At the r2SCAN+rVV10 level, I41/amd GdVO4(100) on F-43m CdTe(110) shows a work per unit area to separate the interface into two free surfaces of 0.592 J/m2, a shortest interatomic distance across the interface of 2.30 Å and an interface dipole barrier of -0.0476 eV.

According to HSE, the (100) surface of Na4UO5 (I4/m) (ending in Na over O and Na, from the bulk band edges) has a surface EA of 1.1 eV.

At the HSE level, a (001)-oriented monoclinic Sr₂VN₃ surface (C2/c, No. 15) (6.1 Å thick film) shows a surface EA of 1.6 eV.

At the r2SCAN+rVV10 level, monoclinic NbI₃ (niobium(III) iodide) (C2/m, No. 12) shows a bulk modulus B of 14 GPa.

At the r²SCAN level, a neutral Cr vacancy in tetragonal BaCr₂As₂ (I4/mmm, No. 139) (at the Cr-rich extreme) shows a ΔEf of 1.2 eV.

At the r2SCAN shifted to the HSE06 gap+SOC level, monoclinic LiYI₄ (P2/m, No. 10) shows a RI (long-wavelength limit) of 2.06, a high-frequency dielectric constant of 4.26, an optical constant n at 589 nm of 2.15, a long-wavelength refractive-index anisotropy of 0.072, an optical birefringence at 589 nm of 0.092 and an energy at which direct absorption first reaches 1 per micrometre of 3.75 eV.

At the HSE06+SOC level, Ag3SiP7 (P21/m) shows a Seebeck coefficient α (undoped, direction of maximum σ, T = 600 K) of 78 μV K⁻¹, a Seebeck coefficient α (undoped, direction of maximum σ, T = 900 K) of 76 μV K⁻¹, a thermopower S at 600 K (undoped, direction of second-highest electrical conductivity) of -478 μV K⁻¹, a thermopower S at 900 K (undoped, direction of second-highest electrical conductivity) of -336 μV K⁻¹, an intrinsic thermopower along the third most conductive direction at 600 K of -126 μV K⁻¹ and an intrinsic thermopower along the third most conductive direction at 900 K of -89 μV K⁻¹.

At the r2SCAN with HSE06 band edges level, a substitutional Mn impurity at the Y site in YAP (yttrium monoaluminate) (growth conditions giving the lowest defect formation energy) shows a formation energy E_f of the defect with charge -3 for a Fermi level at the top of the valence band of 19.13 eV and a formation energy E_f of the defect with charge -4 for a Fermi level at the top of the valence band of 26.48 eV.

At the r²SCAN level, orthorhombic Hf₃PdPt₂Zn₂Al (Amm2, No. 38) shows a N(EF) of 0.45 per eV per atom.

At the r²SCAN level, monoclinic K₃HgF₆ (P2₁/c, No. 14) shows a paramagnetic Curie–Weiss temperature of 0.080 K.

At the r²SCAN level, orthorhombic Pd₆B (Fddd, No. 70) shows a real part of the dielectric constant at a wavelength of 633 nm of -8.7 and an ε2 at 633 nm of 18.

According to r²SCAN, CaPdZn2Ge (Imm2) has an avg. Bader vol. (Ca) of 14.2 Å^3, an avg. Bader vol. (Pd) of 22.1 Å^3, an avg. Bader vol. (Zn) of 17.2 Å^3 and an avg. Bader vol. (Ge) of 22.1 Å^3.